Computed values

CaMnSi in P4/nmm
functional: PBE
remark: other calculations of this phase find no net moment
magnetic moment: 1.84 μB/formula unit

Y2Mn3RuSi4 in P-4m2
functional: r2SCAN
total magnetic moment: 7.15 μB per formula unit

LaRuCo2 in R3m
functional: r²SCAN+rVV10
remark: other calculations of this phase find no net moment
total magnetic moment: 3.37 μB per formula unit

Mn3FeP4O16 in Pm
functional: PBE+U
total magnetic moment: 1.01 μB per formula unit

Rh3CuZn4 in I4/mmm
functional: r2SCAN
magnetic moment: 0.00 μB per formula unit

Mn5Ga2Al in I4/mmm
functional: r2SCAN
total spin moment per formula unit: 0.00 μB

CaMgF4 in C2/c
functional: r2SCAN
net magnetic moment: 0.00 μB per formula unit

NiPtO3 in P21/c
functional: r²SCAN+U
magnetic moment: 0.00 μB/formula unit

Ru2P2Se in Pmn21
functional: r²SCAN+rVV10
remark: the magnetic order is undecided
net moment: 0.13 μB/formula unit

SrSnF4 in P4/nmm
functional: r2SCAN
magnetic moment per formula unit: 0.00 μB

Mo2Co5Ni in Amm2
functional: r2SCAN
remark: another spin order may be lower
magnetic moment: 3.46 μB/formula unit

NbCoNiSi2 in I-4m2
functional: HSE12
remark: another spin order may be lower
total magnetic moment: 2.01 μB per formula unit

EuPtSi2 in Cmcm
functional: r2SCAN
net moment: 0.00 μB/formula unit

Mo2SiO6 in P21
functional: r2SCAN
magnetic moment: 0.00 μB per formula unit

La3ZrPd12 in Im-3m
functional: r2SCAN
magnetic moment: 0.00 μB/formula unit

Y2ScCu in Pnma
functional: r2SCAN
total spin moment: 0.00 μB/formula unit

RbCuBr3 in Pbcn
functional: LDA
remark: not the ground state
magnetic moment per formula unit: 0.00 μB

CaGe2 (calcium digermanide) in P-3m1
functional: r2SCAN
total magnetic moment: 0.00 μB/formula unit

InCoF4 in P21/c
functional: r2SCAN
total magnetic moment: 0.00 μB per formula unit

MnFe8Pt2Pd in Amm2
functional: HSE06
remark: not the ground state
total magnetic moment per formula unit: 30.17 μB

GeSi7C8 in P3m1
functional: HSE06
magnetic moment per formula unit: 0.00 μB

Ni3SeO6 in R3
functional: BLYP
remark: not the ground state
magnetic moment per formula unit: 5.97 μB

BaHfSi3O9 in P-6c2
functional: r2SCAN
total magnetic moment per formula unit: 0.00 μB

TiMo2 in I4/mmm
functional: BEEF-vdW
magnetic moment: 0.00 μB/formula unit

BaCa3Zr4O12 in Im-3
functional: r2SCAN
total magnetic moment per formula unit: 0.00 μB

BeTi2N3 in R3m
functional: r²SCAN+rVV10
magnetic moment: 0.00 μB/formula unit

CdZn3Si4As8 in P-4
functional: HSE06
magnetic moment per formula unit: 0.00 μB

ReAg2Cl6 in R-3
functional: HSE06@PBE
remark: not the ground state
magnetic moment: 3.00 μB per formula unit

Nb2O3 (niobium sesquioxide) in R-3
functional: r2SCAN
magnetic moment: 0.00 μB per formula unit

Sr2PtH4 in I4/mmm
functional: r2SCAN
net magnetic moment: 0.00 μB per formula unit

TaMoS3 in P21/m
functional: r2SCAN
magnetic moment: 0.00 μB per formula unit

UFeSi in Pnma
functional: r2SCAN
total magnetic moment: 0.00 μB per formula unit